r2SCAN+rVV10 predicts that Al₃InZn₂Se₈ in P4̄, tetragonal has a unit cell volume (14 atoms) of 344.5 Å³.
r²SCAN gives PbZr(BO3)2 in R32 a unit cell volume (hexagonal axes) of 375.6 Å³ and a number of atoms in the cell of 30.
r²SCAN predicts that Ag₂AuSc in P4mm, tetragonal has a unit cell volume of 73.56 Å³ and a number of atoms in the cell of 4.
r2SCAN+rVV10 predicts that RhN₃H₉Cl₃ in P2₁/m, monoclinic has a unit cell volume of 339.8 Å³ and a number of formula units Z of 2.
r²SCAN predicts that cubic ZrBaO₃ in Pm3̄m, cubic has a unit cell volume (Z = 1) of 74.42 Å³.
r²SCAN predicts that TcLa₂O₅ in C2/c, monoclinic has a unit cell volume (32 atoms) of 465.9 Å³.
GGA-PBEsol predicts that In₂Co₃B₂ in Cmmm, orthorhombic has a unit cell volume of 159.6 Å³ and a number of atoms in the cell of 14.
r²SCAN gives Be₂LiAs₂ in P3̄m1, trigonal a unit cell volume (Z = 1) of 77.70 Å³ and a volume per atom of 15.54 Å³.
LDA predicts that CaB₆ in Pm3̄m, cubic has a unit cell volume of 68.52 Å³, a number of formula units Z of 1 and a volume per atom of 9.789 Å³.
r2SCAN+U gives Fe₂O₅P in C2/c, monoclinic a unit cell volume (32 atoms) of 359.7 Å³ and a volume per atom of 11.24 Å³.
CHGNet 0.3.0 (machine-learned potential) gives V₅Se₄ in I4/m, tetragonal a unit cell volume (Z = 2) of 291.4 Å³.
GGA-PBEsol predicts that Ba2N2Cl in C2/c has a unit cell volume (20 atoms) of 452.5 Å³.